DFT results

We ran r2SCAN on SiB2P2 (I41md) and found that its net moment is 0.00 μB/formula unit.
We ran r2SCAN on Zr3NbAs4 (Pm-3m, cubic) and found that its net moment is 0.00 μB/formula unit.
When Ba3RuO5 (Pnnm, orthorhombic) is calculated with r2SCAN (remark: the magnetic order is undecided), the net moment is 0.00 μB/formula unit.
We ran r2SCAN+D4 on C2O2S3 (P21, monoclinic) and found that its net moment is 0.00 μB/formula unit.
We ran r2SCAN on AgAuO2 (P21/c) and found that its net moment is 0.00 μB/formula unit.
We ran LDA on Nb3CoAl3Ga2 (P-62m, hexagonal) and found that its net moment is 0.00 μB/formula unit.
When PbBi4Si5O18 (Pm, monoclinic) is calculated with r2SCANh, the net moment is 0.00 μB/formula unit.
We ran v2-sregTM on Mo3PdSe8 (R-3, rhombohedral) (remark: another spin order may be lower) and found that its net moment is 4.04 μB/formula unit.
When VFeCoIn (F-43m) is calculated with PBEsol (remark: not the ground state), the net moment is 1.05 μB/formula unit.
We ran optB88-vdW on Ti4Cu5Ni (P4/mmm, tetragonal) (remark: another spin order may be lower) and found that its net moment is 2.26 μB/formula unit.
We ran r2SCAN on LaTi2InC (P4/mmm, tetragonal) (remark: another spin order may be lower) and found that its net moment is 1.72 μB/formula unit.
When Al6TeO12 (R-3, rhombohedral) is calculated with HSE06, the net moment is 0.00 μB/formula unit.
We ran PBE on As2O3 (Ima2) and found that its net moment is 0.00 μB/formula unit.
When FeCo2Ni5 (P2/m, monoclinic) is calculated with mBEEF (remark: another spin order may be lower), the net moment is 9.99 μB/formula unit.
When ScGaHfO5 (P2/m) is calculated with r2SCAN+rVV10, the net moment is 0.00 μB/formula unit.
We ran PBEsol on HfIrCoGa (F-43m, cubic) (remark: other calculations of this phase find no net moment) and found that its net moment is 0.99 μB/formula unit.